Crystal	Space group	System	Method	Density of states within about 0.2 eV of the Fermi level [states/eV per atom]	Energy relative to the unstrained cell [meV/atom]	Mean in-plane stress, positive in tension [GPa]
Sc2SbBi	P63/mmc, hexagonal	+1% equibiaxial strain in (0001)	BEEF-vdW	0.232	1.467	0.853